Simulation summary

## BaPd(010) (Cmcm) on top of Au(100) (Fm-3m), fit 2
r²SCAN+rVV10 results
work of separation: 1.76 J m-2
shortest film–substrate distance: 2.79 Å
contact potential across the interface: -2.98 eV

## SnMnTi (No. 194), 119Sn Mössbauer spectroscopy
r²SCAN results
Sn isomer shift δ (vs. CaSnO$_3$ or SnO$_2$): 1.58 mm/s
Mössbauer quadrupole splitting of tin: -0.87 mm/s
principal EFG component V$_{zz}$ at the Sn site: 10.5 ×10²¹ V/m²
EFG asymmetry parameter η at the Sn site: 0.00

## amorphous Ta55Ba19Ge15Si11 oxide
r²SCAN+rVV10 results
remark: a learned potential made the glass; this method failed its lab check; its conductivities tend to be low
Allen–Feldman (AF) thermal conductivity at room temperature: 0.527 W/(m K)
coefficient of thermal diffusivity at room temperature: 0.265 mm²/s

## Ni$_4$PtCoPd$_6$ (No. 38)
r²SCAN results
magnetic moment: 0.7 μB/atom

## NiLaO$_3$ (No. 167), P$_{Ni}$ defect, 1 in 8
PBEsol+DMFT results
remark: doubtful: the result may owe much to the strain of another method's geometry
largest persistent d-electron local moment in the paramagnet: 1.491 μB
largest equal-time local magnetic moment of any d shell: 1.689 μB

## MgSrCs$_2$I$_2$Br$_4$ (No. 139)
r²SCAN results
frequency of the lowest Γ-point optical mode (negative values denote imaginary frequencies): -26.32 cm⁻¹
mean high-frequency relative permittivity: 3.034
zero-frequency electronic refractive index (directional average): 1.742
birefringence Δn (n$_e$ − n$_o$): 0.029

## InNi$_2$Dy$_2$ (No. 65)
r²SCAN results
elastic constant C$_{11}$: 118 GPa
elastic constant C$_{12}$: 72.0 GPa
elastic constant C$_{13}$: 75.3 GPa
elastic constant C$_{22}$: 137 GPa
elastic constant C$_{23}$: 54.0 GPa
elastic constant C$_{33}$: 117 GPa

## OsOCl$_2$ (No. 71), two-dimensional crystal, 3 layers
HSE06+D3(BJ) results
theoretical energy gap: 0.0 eV

## Si$_3$C (No. 115)
HSE06 results
theoretical energy gap: 0.0 eV

## MgSO$_4$(110) (No. 141), 4.7 Å film
r²SCAN results
surface ionization energy: 8.3 eV

## amorphous Si60Mg40 oxynitride with 46% N
r²SCAN+rVV10 results
remark: a learned potential made the glass
density d: 2.89 g/cm³

## UCu$_2$Rb$_2$Se$_4$ (No. 12)
r²SCAN+rVV10 results
conduction-band effective mass: 10.00 m_e

## Co$_4$Y$_3$Ge$_4$ (No. 71)
r²SCAN results
product of resistivity and electron mean free path along the least favourable axis: 72.3 ×10⁻¹⁶ Ω m²

## Mg5Ga6 (P63/mcm)
r²SCAN results
Ga 4s PDOS at E$_F$ (states/eV/Ga atom): 0.080
Ga 4p PDOS at E$_F$ (states/eV/Ga atom): 0.45

## RhMg$_2$Ca (No. 62)
r²SCAN results
Drude plasma frequency: 3.8 eV
rms Fermi velocity: 0.50 ×10⁶ m/s
ħω_ln: 15 meV
λ-weighted rms phonon frequency √⟨ω²⟩: 19 meV
λ⟨ω²⟩: 93 meV²
phonon energy at which the cumulative electron-phonon coupling λ(ω) reaches half its total: 13 meV

## V2MoMn3 (P4/mmm)
r²SCAN results
spontaneous magnetization: 0.29 T
spin polarisation P(E$_F$): 22 %

## ScCaRaPO$_6$ (No. 216), on the lattice of RaCaScSbO6
HSE06+BSE results
electron–hole binding energy of the lowest direct excitonic state: 0.788 eV
BSE refractive index at 589 nm: 2.136

## ordered W$_{0.5}$Mo$_{0.5}$S$_2$ (No. 35)
HSE06 with spin–orbit coupling results
undoped electrical conductivity over relaxation time along the a axis at 900 K: 0.0010 ×10¹⁸ per Ω m s
conductivity-to-relaxation-time ratio (undoped, b direction, 900 K): 0.00063 ×10¹⁸ per Ω m s
intrinsic electrical conductivity in the c direction divided by the relaxation time at 900 K: 0.00093 ×10¹⁸ per Ω m s

## Pd$_2$Au$_3$ (No. 71)
r²SCAN results
volume: 16 Å³/atom

## TiLa$_2$CaO$_6$(10-1) (No. 14), top layer O, then O and O, from the bulk band edges
HSE06 results
surface ionization energy: 6.4 eV

## HgNa$_2$O$_2$ (No. 139)
HSE06 results
optical permittivity ε$_{opt}$: 3.27
index of refraction (n): 1.81
optical anisotropy Δn: 0.182
optical reflectivity at photon energies below E$_g$: 0.083
optical polarizability: 7.85 Å³ per formula unit

## Al$_2$Ga$_2$NP$_3$ (No. 8)
r²SCAN results
lattice constant a: 6.412 Å
b-axis length: 3.708 Å
lattice parameter c: 12.19 Å
ρ$_{calc}$: 3.441 g/cm³
nearest-neighbor distance averaged over all atoms: 2.208 Å
mean nearest-neighbour (NN) separation for gallium: 2.079 Å

## Au2Ag (Pnma), neutral Au-on-Ag antisite, 24-atom cell
r²SCAN results
mean radial displacement of the defect's first coordination shell (positive outward): 0.005 Å
largest displacement of a host atom: 0.012 Å

## CrMgF$_6$ (No. 148), start: r²SCAN
G0W0 from r²SCAN results
exchange splitting of the conduction band minimum from G0W0 on top of r2SCAN: 1.36 eV
spin splitting ΔE$_{VBM}$ (G₀W₀/r²SCAN): 2.39 eV